Simulation summary

We ran r²SCAN+rVV10 on TlInTe in P3m1 and found that its mean atomic volume is 33 Å^3/atom.
When the calcium magnesium phosphide CaMg<sub>2</sub>P<sub>2</sub> in P-3m1 is calculated with r²SCAN+rVV10, the mean atomic volume is 21 Å^3/atom.